Simulation summary

- Au1 Rb1 Se1 in Cmcm, orthorhombic, +2% isotropic strain within the (001) plane: PET-OMAD-S+D3(BJ) (machine-learned potential) energy relative to the unstrained structure 3.053 meV per atom, mean in-plane stress σ<sub>∥</sub> (positive = tensile) 0.809 GPa
- Ni1 Si4 Ti1 in P4/mmm, tetragonal, -0.8% isotropic strain within the (100) plane: SevenNet-0 (machine-learned potential) energy relative to the unstrained structure 0.948 meV per atom, mean in-plane stress σ<sub>∥</sub> (positive = tensile) -1.274 GPa
- Ga2AlAs3 in P3m1, +3.6% biaxial strain in the (0001) plane: GGA-PBEsol energy relative to the unstrained structure 27.76 meV per atom, mean in-plane stress σ<sub>∥</sub> (positive = tensile) 5.093 GPa
- Hf3 O8 Zr1 in Amm2, orthorhombic, ε<sub>biax</sub> = +3% in the (001) plane, all other strains zero: PET-MAD-S 1.6 (machine-learned potential) energy relative to the unstrained structure 36.87 meV per atom, mean in-plane stress σ<sub>∥</sub> (positive = tensile) 16.57 GPa
- Al1 Co1 Ir1 Mn1 in P4/nmm, tetragonal, uniaxial strain ∥ [001]: +2.4%: rVV10 energy relative to the unstrained structure 3.183 meV per atom, σ<sub>uniaxial</sub> (tensile > 0) 3.240 GPa
- In5C3N in P63mc, -0.75% biaxial strain in the (10-10) plane: PET-OMAD-S (machine-learned potential) energy relative to the unstrained structure 1.081 meV per atom, mean in-plane stress σ<sub>∥</sub> (positive = tensile) -1.391 GPa
- O3-sodium cobalt oxide, ε<sub>biax</sub> = +2% in the (0001) plane, all other strains zero: AM05+U energy relative to the unstrained structure 8.778 meV per atom, mean in-plane stress σ<sub>∥</sub> (positive = tensile) 7.674 GPa
- Ag1 Ca1 Mg1 Y1 in F-43m, cubic, uniaxial ε_[110] = +3.6%, ε<sub>⊥</sub> = 0: PET-OMat-S (machine-learned potential) energy relative to the unstrained structure 6.761 meV per atom, σ<sub>uniaxial</sub> (tensile > 0) 2.217 GPa
- Ca2 F6 Hg1 in Immm, orthorhombic, +2.4% isotropic strain within the (001) plane: LDA energy relative to the unstrained structure 6.712 meV per atom, mean in-plane stress σ<sub>∥</sub> (positive = tensile) 3.346 GPa
- copper(I) tetracyanoborate in P-43m, cubic, ε<sub>biax</sub> = +2% in the (110) plane, all other strains zero: r²SCAN energy relative to the unstrained structure 4.463 meV per atom, mean in-plane stress σ<sub>∥</sub> (positive = tensile) 2.591 GPa
- GeSi5 in C222, +3% biaxial strain in the (001) plane: Tersoff (force field) energy relative to the unstrained structure 15.81 meV per atom, mean in-plane stress σ<sub>∥</sub> (positive = tensile) 4.035 GPa
- Cu2 Hg1 S2 Se1 Si1 Te1 in Cm, monoclinic, uniaxial strain ∥ [100]: -1.5%: SevenNet-l3i5 (machine-learned potential) energy relative to the unstrained structure 1.220 meV per atom, σ<sub>uniaxial</sub> (tensile > 0) -1.141 GPa
- Bi4 Cd1 Ga4 Te1 in R3m, rhombohedral, +1.5% isotropic strain within the (11-20) plane: GGA-PBEsol energy relative to the unstrained structure 3.536 meV per atom, mean in-plane stress σ<sub>∥</sub> (positive = tensile) 1.111 GPa
- As2 Sc3 Se1 in P6<sub>3</sub>/mmc, hexagonal, uniaxial strain ∥ [0001]: +3%: PET-OMat-S (machine-learned potential) energy relative to the unstrained structure 6.048 meV per atom, σ<sub>uniaxial</sub> (tensile > 0) 3.128 GPa
- NbV4Rh5 in P4/mmm, +2.4% uniaxial strain along [100], other dimensions held: MACE-MPA-0 (machine-learned potential) energy relative to the unstrained structure 8.720 meV per atom, σ<sub>uniaxial</sub> (tensile > 0) 7.844 GPa
- platinum, uniaxial strain ∥ [001]: +3%: MEAM (force field) energy relative to the unstrained structure 6.403 meV per atom, σ<sub>uniaxial</sub> (tensile > 0) 4.695 GPa